Simulation summary

## Nb2MoTe6 (C2/m)
rev-vdW-DF2 results
volume of the conventional unit cell: 476.5 Å³
number of formula units Z: 2

## orthorhombic Zr2Pt3 (Cmcm, No. 63)
SOGGA results
volume of the conventional unit cell (20 atoms): 346.9 Å³

## monoclinic Ca2PbBr6 (C2/m, No. 12)
HSE06+D3(BJ) results
volume of the conventional unit cell (Z = 2): 581.2 Å³

## tetragonal Pb2Sn5O14 (P42/mnm, No. 136)
DFT-r2SCAN results
volume of the conventional unit cell: 532.1 Å³
number of atoms in the cell: 42
volume per atom: 12.67 Å³